DFT results

Formula & Space group & Method & MLIP-predicted CLTE at T = 300 K, averaged over the three axes [ppm/K] & Thermodynamic Grüneisen parameter at 300 K computed with a machine-learned interatomic potential & (∂P/∂T)_V at 300 K from a machine-learned interatomic potential [MPa/K] & a-axis CTE at 300 K (MLIP) [ppm/K] & αb (300 K, MLIP) [ppm/K] & Coefficient of linear thermal expansion parallel to c at 300 K (machine learning force field) [ppm/K] \\
\hline
hexagonal Zr₅Ir₃S & P6₃/mcm, hexagonal & a learned potential, quasi-harmonic to first order, on a structure that the potential relaxed and DFT didn't & 9.1 & 2.17 & 4.67 & 4.1 & 4.1 & 19.0 \\